Simulation summary

Cd7HgSeTe7 in R3m; Stillinger-Weber (force field); volume of the conventional unit cell (hexagonal axes): 1590 Å³; number of atoms in the cell: 48; volume per atom: 33.12 Å³
AlNH$_2$ in P3m1; DFT (LDA); unit cell volume (4 atoms): 37.00 Å³; volume per atom: 9.251 Å³
Cs$_2$BaPuO$_6$ in Fm$\bar{3}$m; DFT-r2SCAN; conventional cell volume (40 atoms): 788.0 Å³; volume per atom: 19.70 Å³
Ni$_3$Cd$_3$S$_4$ in Pm; PET-OMat-S (machine-learned potential); conventional cell volume: 203.3 Å³; number of atoms in the cell: 10